ZrNiRuZn (space group Pmmm)
functional: DFT-r2SCAN
remark: metallic, and in good metals electrons carry most of the heat
κe (Wiedemann–Franz, 300 K): 48 W/m-K
K/G: 2.41
longitudinal sound velocity: 5.50 km s⁻¹
transverse wave speed cT: 2.84 km s⁻¹
vm: 3.18 km s⁻¹
θD: 389 K
minimum lattice thermal conductivity: 1.0 W/m-K

Ti5Ge3 (space group P6_3/mcm)
functional: DFT-r2SCAN
remark: metallic, and in good metals electrons carry most of the heat
κe (Wiedemann–Franz, 300 K): 13 W/m-K
K/G: 1.58
longitudinal sound velocity: 6.59 km s⁻¹
transverse wave speed cT: 3.87 km s⁻¹
vm: 4.29 km s⁻¹
θD: 506 K
minimum lattice thermal conductivity: 1.3 W/m-K

Sr2AgZn (space group Amm2)
functional: DFT-r2SCAN
remark: metallic, and in good metals electrons carry most of the heat
κe (Wiedemann–Franz, 300 K): 30 W/m-K
K/G: 2.40
longitudinal sound velocity: 3.07 km s⁻¹
transverse wave speed cT: 1.59 km s⁻¹
vm: 1.78 km s⁻¹
θD: 167 K
minimum lattice thermal conductivity: 0.35 W/m-K

Sc4As3S (space group Cmmm)
functional: DFT-r2SCAN
remark: metallic, and in good metals electrons carry most of the heat
κe (Wiedemann–Franz, 300 K): 44 W/m-K
K/G: 1.44
longitudinal sound velocity: 6.31 km s⁻¹
transverse wave speed cT: 3.79 km s⁻¹
vm: 4.19 km s⁻¹
θD: 461 K
minimum lattice thermal conductivity: 1.1 W/m-K